Computed values

Q: What does r²SCAN+rVV10 with HSE06 band edges give for the zircon-type HfSiO$_4$(100)/trigonal Pr$_2$O$_3$(0001) heterojunction (remark: 4f levels left out)?
A: The valence offset (film less substrate) is -1.16 eV and the conduction offset (film less substrate) is 0.934 eV.

Task: estimate the r²SCAN+rVV10 with dielectric-dependent hybrid r²SCAN band edges result for the tetragonal CdSnAs$_2$(110)/tetragonal CdSnP$_2$(110) heterojunction (remark: not checked against measurements).
Answer: valence offset (film less substrate) 0.43 eV and conduction offset (film less substrate) -0.67 eV

Task: estimate the r2SCAN result for hafnium copper boride (HfCuB) [Cmcm, no. 63].
Answer: states at the Fermi level 0.23 per eV per atom

Task: estimate the HSE06 result for Ca$_2$InO$_3$F [P4/nmm, no. 129].
Answer: calculated least direct gap 4.67 eV and calculated band gap with spin-orbit coupling 3.64 eV

Task: estimate the r²SCAN+rVV10 with HSE06 band edges result for the hexagonal WS$_2$(0001)/foordite SnNb$_2$O$_6$(100) heterojunction.
Answer: valence offset (film less substrate) 0.14 eV and conduction offset (film less substrate) -0.84 eV

Q: What does r²SCAN with HSE06 band edges give for the Sr vacancy (VSr) in strontium yttrium aluminum oxide (Sr$_6$Y$_2$Al$_4$O$_{15}$) [C2, no. 5] (4c site (0.16, 0.56, 0.97)) (remark: further charges may be stable)?
A: The emission width at 300 K (electron capture at charge -1) is 0.70 eV.

Task: estimate the AM05 result for pyrite-type PtSb2 [Pa-3].
Answer: lattice constant a 6.453 Å
In the lab, it shows a = 6.43 Å (cubic).

Q: What does vdW-DF-cx give for Zr$_2$TeSe [Pmc2$_1$, no. 26] (remark: doubtful: it includes the strain energy of another functional's geometry)?
A: The energy of formation is -1.09 eV per atom.

Task: estimate the r²SCAN+U result for GeV$_2$O$_6$ [P$\bar{1}$, no. 2] (T = 300 K).
Answer: frequency below which heat is carried in 100 nm grains (50%) 140 cm-1 and frequency below which heat is carried in 100 nm grains (90%) 332 cm-1

Q: What does r²SCAN with spin–orbit coupling give for electrons in wurtzite-derived cadmium germanium nitride?
A: The Seebeck coefficient at 300 K (doping 1e+18 per cm³) is -257 μV/K, the Seebeck coefficient at 300 K (doping 1e+19 per cm³) is -96 μV/K and the Seebeck coefficient at 300 K (doping 1e+20 per cm³) is -26 μV/K.

Q: What does HSE06 with spin–orbit coupling give for holes in ZrSnO4 [I41/a]?
A: The Seebeck coefficient at 300 K (doping 1e+18 per cm³) is 701 μV/K, the Seebeck coefficient at 300 K (doping 1e+19 per cm³) is 504 μV/K, the Seebeck coefficient at 300 K (doping 1e+20 per cm³) is 313 μV/K and the Seebeck coefficient at 300 K (doping 1e+21 per cm³) is 160 μV/K.

Task: estimate the r²SCAN+rVV10 result for Pbcn Mo2C(101) on Fm-3m Pd(110).
Answer: work of separation 4.70 J/m², shortest distance across 2.11 Å and contact potential -0.80 eV

Q: What does r2SCAN give for intermetallic ZrCo$_3$Al$_2$ [P4/mmm, no. 123]?
A: The colour CIELAB (L*) is 76, the colour CIELAB (a*) is -1, the colour CIELAB (b*) is 4 and the colour CIELAB (C*) is 4.

Q: What does r2SCAN give for intermetallic La$_3$Zn$_2$Ga [P4/mmm, no. 123]?
A: The electrons per atom (filled shells, La 5d) is 2.5, the band centre from the Fermi level (filled shells, La 5d) is -1.62 eV, the electrons per atom (filled shells, La 4f) is 0.2, the band centre from the Fermi level (filled shells, La 4f) is -0.94 eV, the electrons per atom (filled shells, Zn 3d) is 9.9 and the band centre from the Fermi level (filled shells, Zn 3d) is -7.19 eV.

Q: What does r²SCAN+rVV10 give for yttrium bismuth telluride (YBiTe$_3$) [P2$_1$/m, no. 11] (T = 300 K)?
A: The median free path (heat carriers) is 44 nm, the median speed (heat carriers) is 1.4 km/s and the median lifetime (heat carriers) is 32 ps.

Q: What does r²SCAN+rVV10 give for a-HfO$_2$–SiO$_2$–Al$_2$O$_3$ (49.2 mol% HfO$_2$, 39.1 mol% SiO$_2$, 11.7 mol% Al$_2$O$_3$) (remark: a learned potential made the glass)?
A: The electronic dielectric constant is 3.17 and the static dielectric constant is 10.4.

Task: estimate the HSE06 with spin–orbit coupling result for holes in yttrium scandium nitride (Y$_2$ScN$_3$) [P$\bar{3}$m1, no. 164].
Answer: Seebeck coefficient at 300 K (doping 1e+18 per cm³) 470 μV/K, Seebeck coefficient at 300 K (doping 1e+19 per cm³) 282 μV/K, Seebeck coefficient at 300 K (doping 1e+20 per cm³) 132 μV/K and Seebeck coefficient at 300 K (doping 1e+21 per cm³) 40 μV/K

Q: What does r2SCAN give for Sr$_7$V$_4$Te$_{12}$O$_{41}$ [P$\bar{1}$, no. 2]?
A: The energy of formation is -2.00 eV per atom.

Task: estimate the PBEsol result for magnesium scandium oxide (MgSc$_3$O) [Pm$\bar{3}$m, no. 221].
Answer: bulk modulus 91 GPa

Q: What does MEAM (force field) give for carborundum [Imm2, no. 44]?
A: The lowest optical phonon at the zone centre (negative if imaginary) is 341.9 cm⁻¹.

Task: estimate the r2SCAN result for Ba4AmRu3O12 [C2/m].
Answer: volume 14.7 Å³ per atom

Q: What does r²SCAN+rVV10 give for zinc indium fluoride (Zn$_3$In$_2$F$_8$) [C2/m, no. 12]?
A: The exfoliation energy is 12.4 meV/Å², the exfoliation energy is 30 meV/atom, the layer ionisation energy is 6.19 eV and the layer electron affinity is 2.26 eV.

Task: estimate the r²SCAN shifted to the HSE06 gap result for Sr2Ac3PaN6 [C2/m].
Answer: refractive index at 589 nm (at 35° from c) 2.76, refractive index at 589 nm (along b) 2.92 and refractive index at 589 nm (at 54° from a) 3.00

Q: What does r²SCAN+rVV10 give for rubidium thorium oxide (Rb$_8$ThO$_6$) [R$\bar{3}$, no. 148]?
A: The energy above hull is 43 meV/atom, the cohesive energy is 3.75 eV/atom, the density is 5.10 g/cm³ and the formation energy with spin-orbit coupling is -1.749 eV/atom.